DFT results

At the DFT-r2SCAN level, rhombohedral Sr$_{2}$CaV$_{2}$O$_{8}$ (space group R$\bar{3}$m) shows an occupation n_3d per V atom of 3.0, a vanadium 3d band centre (filled states only, valence band top at zero) of -2.82 eV, an occupation n_2p per O atom of 5.0 and an oxygen 2p band centre (filled states only, valence band top at zero) of -1.72 eV.
According to DFT-r2SCAN, La2ScVS6 (space group No. 14) (at 600 K) has a cutoff frequency for 50% of the phonon heat transport of 49 cm⁻¹ and a cutoff frequency for 90% of the phonon heat transport of 196 cm⁻¹.
According to DFT-r2SCAN, the (10$\bar{1}$1) rhombohedral Sc$_{4}$PtZn$_{2}$Ga surface (space group R$\bar{3}$m) (outermost layer Ga, subsurface Sc) has a work function φ of 3.90 eV.
At the rVV10 level, CoPS4 (space group C2/m) shows a bulk elastic modulus of 50 GPa.